Simulation summary

We ran DFT (r2SCAN) on Cs4Mg2Zn2As3P [Fmm2, no. 42] and found that its unit cell volume is 1409 Å³, its number of formula units Z is 4 and its volume per atom is 29.36 Å³.

We ran DFT (PBE) on Ga2O3 (gallia) [R3m, no. 160] and found that its unit cell volume (hexagonal axes, 15 atoms) is 160.1 Å³.

When K3Pb4Cl12 [Im-3, no. 204] is calculated with r2SCAN+rVV10, the unit cell volume (38 atoms) is 1276 Å³ and the volume per atom is 33.58 Å³.

When AlCl3 (aluminum trichloride) [C2/m, no. 12] is calculated with B3LYP (remark: it relaxed far from the starting structure), the unit cell volume is 625.3 Å³ and the number of atoms in the cell is 16.

When BiInSe3 [C2/m, no. 12] is calculated with DFT (LDA), the unit cell volume (Z = 4) is 515.2 Å³.

We ran DFT (r2SCAN) on Co3Ag4Cu5 [P3m1] and found that its unit cell volume (12 atoms) is 161.0 Å³ and its volume per atom is 13.41 Å³.

When Ti2RuRhCo2Al2 [P-4m2, no. 115] is calculated with PET-OMat-S (machine-learned potential), the unit cell volume (Z = 1) is 106.1 Å³ and the volume per atom is 13.27 Å³.

When cubic trilithium antimonide is calculated with DFT (r2SCAN), the unit cell volume (Z = 4) is 280.5 Å³.

We ran DFT (PBEsol) on ScGeSb [P4/nmm, no. 129] and found that its unit cell volume is 124.8 Å³ and its number of atoms in the cell is 6.

When NbWMo [I4mm, no. 107] is calculated with DFT (r2SCAN), the unit cell volume (6 atoms) is 98.51 Å³.

We ran SevenNet-0 (machine-learned potential) on L12 LaPd3 and found that its unit cell volume (4 atoms) is 75.85 Å³.

When zinc blende scandium(III) nitride [F-43m, no. 216] is calculated with DFT (r2SCAN), the unit cell volume is 116.5 Å³ and the number of formula units Z is 4.

We ran DFT (r2SCAN) on Sr3C6F5 [P-6m2, no. 187] and found that its unit cell volume (Z = 1) is 170.0 Å³.

When Mg2Cd2Te3S [Pm, no. 6] is calculated with DFT (PBEsol), the unit cell volume is 264.4 Å³ and the number of atoms in the cell is 8.

We ran r2SCAN+rVV10 on PtSnS2 [Pc, no. 7] and found that its unit cell volume (72 atoms) is 1516 Å³ and its volume per atom is 21.06 Å³.

We ran hybrid DFT (HSE06) on TaCoSi [R-3m, no. 166] and found that its unit cell volume (hexagonal axes) is 269.2 Å³, its number of atoms in the cell is 18 and its volume per atom is 14.96 Å³.

When ceria (cerium(IV) oxide) [Fm-3m, no. 225] is calculated with r2SCAN+rVV10, the unit cell volume is 159.4 Å³ and the number of formula units Z is 4.

When CdHg4Se2Te3 [I-4m2, no. 119] is calculated with N12, the unit cell volume is 658.1 Å³ and the number of formula units Z is 2.

When SrPbTi2O6 [I-42m, no. 121] is calculated with DFT (PBEsol), the unit cell volume (20 atoms) is 238.7 Å³.

We ran DFT (PBEsol) on Nb8Fe15Ru [R-3m] and found that its unit cell volume (hexagonal axes, Z = 3) is 913.7 Å³.

We ran PET-OMAD-S+D3(BJ) (machine-learned potential) on In3Sc5N8 [P3m1, no. 156] and found that its unit cell volume is 215.0 Å³, its number of formula units Z is 1 and its volume per atom is 13.44 Å³.

We ran DFT (r2SCAN) on MnFe3S4 [P-43m] and found that its unit cell volume (Z = 1) is 158.9 Å³.

We ran CHGNet 0.3.0+D3(BJ) (machine-learned potential) on CH3SiNO [Pnma, no. 62] (remark: doubtful: it relaxed to a cell whose proportions differ from the given one's by over 8%) and found that its unit cell volume (Z = 4) is 372.5 Å³ and its volume per atom is 13.30 Å³.

When BaSrMg4Bi4 [P-3m1, no. 164] is calculated with PET-MAD-S 1.6 (machine-learned potential), the unit cell volume is 334.9 Å³ and the number of atoms in the cell is 10.

We ran DFT (PBEsol) on scotlandite (lead sulphite) and found that its unit cell volume is 144.9 Å³ and its number of atoms in the cell is 10.

We ran PET-OMAD-S (machine-learned potential) on RbKAuAs [P21/m, no. 11] and found that its unit cell volume is 241.7 Å³, its number of formula units Z is 2 and its volume per atom is 30.21 Å³.

We ran DFT (PBEsol) on Na2LiTe3 [Cmcm, no. 63] and found that its unit cell volume (Z = 4) is 701.3 Å³ and its volume per atom is 29.22 Å³.

When YPd5Si2 [Immm, no. 71] is calculated with DFT (r2SCAN), the unit cell volume is 261.1 Å³ and the number of atoms in the cell is 16.

When Mg3ZnO4 [P4/mmm] is calculated with DFT (PBE), the unit cell volume is 77.97 Å³ and the number of atoms in the cell is 8.

When Sr3Zn8Al3 [Immm] is calculated with DFT (r2SCAN), the unit cell volume (Z = 2) is 565.9 Å³.

We ran MACE-MPA-0 (machine-learned potential) on CsRbIn2O2 [P1] and found that its unit cell volume is 172.6 Å³ and its number of atoms in the cell is 6.

We ran DFT (LDA) on Sc2BiSbSe6 [Cm, no. 8] and found that its unit cell volume is 489.4 Å³, its number of formula units Z is 2 and its volume per atom is 24.47 Å³.